Simulation summary

Calculations on Ti2CrC3 [Immm, orthorhombic] with r2SCAN yield an average volume per atom of 10 Å³ per atom.